First-principles data

optB86b-vdW run on Mg2SiGePSb3 (space group P1, #1) finished: unit-cell volume = 226.9 Å³, number of formula units Z = 1
DFT-PBE run on BaTaO3 (space group P6_3/mmc, #194) finished: unit-cell volume (Z = 4) = 297.4 Å³
DFT-PBE run on Cr3AuGe6 (space group C2/m) finished: unit-cell volume (Z = 2) = 349.2 Å³
DFT (r2SCAN) run on CaMg7SeSTe6 (space group Pm) finished: unit-cell volume = 516.3 Å³, number of atoms in the cell = 16
SCAN run on anatase-type zirconium oxide (space group I4_1/amd, #141) finished: unit-cell volume (12 atoms) = 171.8 Å³
DFT-PBE run on Pb2LaNbO6 (space group C2/m, #12) finished: unit-cell volume = 317.3 Å³, number of formula units Z = 2
r2SCAN+rVV10 run on Ge2ON2 (space group Cmc2_1, #36) finished: unit-cell volume (20 atoms) = 272.2 Å³
DFT-PBEsol run on Ag2HfMoO6 (space group R-3, #148) finished: unit-cell volume (hexagonal axes, Z = 3) = 358.5 Å³
DFT (r2SCAN) run on Hf2BiSb5 (space group Cm, #8) finished: unit-cell volume (Z = 2) = 406.7 Å³
DFT (r2SCAN) run on PmRhAs (space group I4_1md, #109) finished: unit-cell volume (12 atoms) = 250.1 Å³, volume per atom = 20.84 Å³
DFT-PBE run on Pb2TiHfO6 (space group Pmm2, #25) finished: unit-cell volume = 140.8 Å³, number of atoms in the cell = 10
PET-OMat-S (machine-learned potential) run on MoWFe4Pt6 (space group I4/mmm, #139) finished: unit-cell volume = 348.3 Å³, number of formula units Z = 2
PET-MAD-S 1.6 (machine-learned potential) run on CdMg3STe3 (space group R3m, #160) finished: unit-cell volume (hexagonal axes) = 745.1 Å³, number of formula units Z = 3, volume per atom = 31.05 Å³
rev-vdW-DF2 run on Fe2Ga2S5 (space group P6_3/mmc, #194) finished: unit-cell volume = 307.9 Å³, number of formula units Z = 2, volume per atom = 17.10 Å³
DFT-PBEsol run on La2Co3Ir3Rh4 (space group Imm2, #44) finished: unit-cell volume = 386.7 Å³, number of atoms in the cell = 24
DFT (LDA) run on P2Te5 (space group C2/m) finished: unit-cell volume (14 atoms) = 381.5 Å³
DFT (r2SCAN) run on Pt4Cu (space group I4/m, #87) finished: unit-cell volume (10 atoms) = 146.3 Å³
DFT-PBEsol run on Ga6Sb3Se2S (space group C2/m, #12) finished: unit-cell volume (24 atoms) = 507.3 Å³
SevenNet-0 (machine-learned potential) run on La10Ag8ZnAu (space group I4/mmm) finished: unit-cell volume (40 atoms) = 1117 Å³
DFT (r2SCAN) run on caesium calcium chloride (space group P6_3/mmc, #194) finished: unit-cell volume = 330.3 Å³, number of formula units Z = 2
r2SCAN0 run on lanthanum copper oxyselenide (space group P4/nmm, #129) finished: unit-cell volume (8 atoms) = 145.4 Å³, volume per atom = 18.17 Å³
DFT (r2SCAN) run on Cu3Al20Sb21 (space group P3, #143) finished: unit-cell volume (Z = 1) = 1245 Å³
DFT-PBEsol run on AlB3Sb4 (space group P-43m, #215) finished: unit-cell volume = 165.3 Å³, number of formula units Z = 1, volume per atom = 20.67 Å³
DFT (r2SCAN) run on Ga3AsBi2 (space group I-4m2, #119) finished: unit-cell volume (Z = 2) = 344.7 Å³
DFT-PBEsol run on MgNiP (space group P4/nmm, #129) finished: unit-cell volume = 83.32 Å³, number of formula units Z = 2
PET-OMAD-S (machine-learned potential) run on KSn3P3 (space group Pnma, #62) finished: unit-cell volume (28 atoms) = 737.4 Å³
DFT (r2SCAN) run on pyrochlore Lu2Hf2O7 (space group Fd-3m) finished: unit-cell volume (Z = 8) = 1113 Å³
DFT (r2SCAN) run on Mg2Cd4S2TeSe3 (space group C2, #5) finished: unit-cell volume (24 atoms) = 536.0 Å³
MACE-MPA-0 (machine-learned potential) run on silicon dioxide (space group I-4, #82) (remark: doubtful) finished: unit-cell volume = 397.2 Å³, number of atoms in the cell = 24
PET-MAD-S 1.6 (machine-learned potential) run on TiTaRu2 (space group Fm-3m) finished: unit-cell volume (Z = 4) = 244.1 Å³
r2SCAN+rVV10 run on MgAl4As4Te (space group Cmc2_1, #36) finished: unit-cell volume (40 atoms) = 977.6 Å³
DFT-PBEsol run on Mg2Cd2HgTe5 (space group C2) finished: unit-cell volume (20 atoms) = 677.8 Å³